YBS3 (P21/c), temp. 300 K / r²SCAN / κ_ph 2.3 W/(m K) / isotopically pure lattice thermal conductivity 2.4 W/(m K) / lattice thermal conductivity κ_L for 100 nm grains 1.7 W/(m K) / thermal diffusivity due to phonons 1.3 mm²/s / isochoric heat capacity Cv 1.74 MJ/(m³ K) / anharmonic phonon line width in % of frequency (heat-capacity-weighted average) 1.9
Sr(VO)2(PO4)2 (Fdd2), at 300 K / r2SCAN+U / κ_ph ∥ a 3.8 W/(m K) / lattice contribution to the b-axis thermal conductivity 3.6 W/(m K) / lattice thermal conductivity κ_l in the c direction 5.5 W/(m K)